First-principles data

formula; symmetry; functional; remark; result
Co2S3V; #11; r²SCAN; -; "magnetic transition temperature from mean-field theory (MFT) 1390 K; bandwidth of the spin-wave dispersion 729 meV"
Ca2Cu3O5; #65; r²SCAN; -; "magnetic transition temperature from mean-field theory (MFT) 462 K; Curie–Weiss temperature -306 K; bandwidth of the spin-wave dispersion 533 meV; maximum magnon velocity 200 km s⁻¹"
Co2LaSi; #63; r²SCAN; -; "magnetic transition temperature from mean-field theory (MFT) 1180 K; Curie–Weiss temperature 765 K; bandwidth of the spin-wave dispersion 1240 meV"
AuRhTi2; #123; r²SCAN; -; "magnetic transition temperature from mean-field theory (MFT) 339 K; bandwidth of the spin-wave dispersion 519 meV"
Cu2V; #191; r²SCAN; The state that began with all its spins parallel has lost its moments, and lies 60 meV per spin above this order in r2SCAN, which is far less than parallel spins do in the model. So its spins don't follow the model, and none of these values can be relied on; "magnetic transition temperature from mean-field theory (MFT) 1040 K; Curie–Weiss temperature -1620 K; bandwidth of the spin-wave dispersion 571 meV"
InIrO8Sc2; #65; r²SCAN; -; "magnetic transition temperature from mean-field theory (MFT) 176 K; Curie–Weiss temperature 176 K; bandwidth of the spin-wave dispersion 110 meV"
Sr3Mn2UO9; P-3m1; r²SCAN; -; "magnetic transition temperature from mean-field theory (MFT) 687 K; Curie–Weiss temperature 687 K; bandwidth of the spin-wave dispersion 178 meV"
Pt3Rh; #123; r²SCAN; -; "magnetic transition temperature from mean-field theory (MFT) 693 K; Curie–Weiss temperature 676 K; bandwidth of the spin-wave dispersion 709 meV"
Al4AuFe3; #123; r²SCAN; -; magnetic transition temperature from mean-field theory (MFT) 1050 K
Fe2K2Na4O5; #136; r²SCAN; -; "magnetic transition temperature from mean-field theory (MFT) 494 K; Curie–Weiss temperature -490 K; bandwidth of the spin-wave dispersion 41 meV"
Al3MnTi4; #123; r²SCAN; -; "magnetic transition temperature from mean-field theory (MFT) 65 K; bandwidth of the spin-wave dispersion 149 meV"
KPbFe2Cl8; P1; r2SCAN+U+rVV10; -; "magnetic transition temperature from mean-field theory (MFT) 69 K; Curie–Weiss temperature -65 K"
Bi2FeO(SeO3)2Cl3; P21/m; r2SCAN+U+rVV10; -; "magnetic transition temperature from mean-field theory (MFT) 205 K; Curie–Weiss temperature -213 K"
Zr2CrPt; P4/mmm; r²SCAN; -; "magnetic transition temperature from mean-field theory (MFT) 530 K; Curie–Weiss temperature 530 K"
C5H6MnN2O6; #14; r2SCAN+U+rVV10; -; "magnetic transition temperature from mean-field theory (MFT) 20 K; Curie–Weiss temperature -23 K; bandwidth of the spin-wave dispersion 1.9 meV; maximum magnon velocity 0.87 km s⁻¹"
Cs3Mn2O4; #14; r²SCAN; -; "magnetic transition temperature from mean-field theory (MFT) 502 K; Curie–Weiss temperature -496 K"